First-principles data

WMo3S8 (space group Pmm2), neutral S vacancy (site 2 of 4), 24-atom cell
functional: PBE+D3(BJ)
mean outward displacement of first-shell atoms from the defect site: -0.026 angstrom
maximum displacement of a host atom from its unrelaxed position: 0.039 angstrom

Si3CGe2 (space group P3m1, no. 156), neutral vacancy on the germanium sublattice (V_Ge) (site 2 of 2), calculated in a cell of 24 atoms
functional: DFT-LDA
mean outward displacement of first-shell atoms from the defect site: -0.488 angstrom
maximum displacement of a host atom from its unrelaxed position: 0.553 angstrom

Hf2Zr2C3N (space group R-3m, no. 166), neutral vacancy on the nitrogen sublattice (V_N), calculated in a cell of 32 atoms
functional: r²SCAN
mean outward displacement of first-shell atoms from the defect site: 0.045 angstrom
maximum displacement of a host atom from its unrelaxed position: 0.050 angstrom

NbSi3C4 (space group R3m, no. 160), neutral vacancy on the silicon sublattice (V_Si) (site 1 of 3), calculated in a cell of 32 atoms
functional: r²SCAN
mean outward displacement of first-shell atoms from the defect site: 0.212 angstrom
maximum displacement of a host atom from its unrelaxed position: 0.215 angstrom